DFT results

Compound; Space group; Functional; Remark; Result
cubic antiperovskite Ca3SiO; -; AM05; -; "unit cell volume (Z = 1) 101.9 Å³; volume per atom 20.39 Å³"
ordered Mg0.75Zn0.25Se; P3m1, trigonal; MACE-MPA-0+D3(BJ) (machine-learned potential); -; "unit cell volume 202.4 Å³; number of atoms in the cell 8"
VNi5; P-62m, hexagonal; MACE-MPA-0 (machine-learned potential); -; "volume of the unit cell (6 atoms) 66.59 Å³; volume per atom 11.10 Å³"
In2PBi; R3m, rhombohedral; PBEsol; -; unit cell volume (hexagonal axes, 12 atoms) 372.4 Å³
ordered Sn0.25Si0.25Ge0.5; P3m1, trigonal; PBEsol; -; unit cell volume (4 atoms) 99.28 Å³
Hf2Sn; I4/mcm, tetragonal; HSE06; -; volume of the unit cell (Z = 4) 262.7 Å³
Y3AlO6; Cmc21, orthorhombic; r2SCAN; -; volume of the unit cell (40 atoms) 521.6 Å³
PdAu5Ag4; Cmmm, orthorhombic; PET-OMat-S (machine-learned potential); -; "volume of the unit cell (20 atoms) 350.5 Å³; volume per atom 17.52 Å³"
beta-NaFeO2; -; r²SCAN+D3; -; "unit cell volume (16 atoms) 212.5 Å³; volume per atom 13.28 Å³"
Au7Co; Fm-3m, cubic; SCAN+rVV10; not the ground state; "unit cell volume 526.3 Å³; number of atoms in the cell 32"
TaWMo; Cmmm, orthorhombic; PBEsol; -; "volume of the conventional unit cell (Z = 4) 193.5 Å³; volume per atom 16.12 Å³"
NbWCr4; Pmma, orthorhombic; PBEsol; -; "volume of the unit cell 157.0 Å³; number of atoms in the cell 12; volume per atom 13.08 Å³"
GeSiC2; P-4m2, tetragonal; r2SCAN; -; "volume of the conventional unit cell 44.41 Å³; number of formula units Z 1; volume per atom 11.10 Å³"
ordered Hg0.25Cd0.75Te; Pmm2, orthorhombic; PET-OMAD-S (machine-learned potential); -; "unit cell volume 274.8 Å³; number of atoms in the cell 8; volume per atom 34.35 Å³"
CuAlSSe; I212121, orthorhombic; SG4; -; unit cell volume (16 atoms) 312.2 Å³
VRh3; Pm-3m, cubic; PET-OMat-S (machine-learned potential); -; unit cell volume (Z = 1) 54.89 Å³